Computed values

DFT (r2SCAN) gives CdTiO$_3$ (Pna2$_1$) a shear modulus G of 80.6 GPa, an E-modulus of 209 GPa, a Poisson's ratio of 0.29, a crystal density of 6.27 g cm⁻³, a bulk modulus (K) of 166 GPa and an A$_U$ of 0.16. As measured, CdTiO3 (orthorhombic, Pnma) has a density of 6.5 g/cm³ (298 K). As measured, CdTiO3 (perovskite, Pnma) has a shear modulus of 98 GPa (isotropic aggregate) and a bulk modulus of 212 GPa (isotropic aggregate).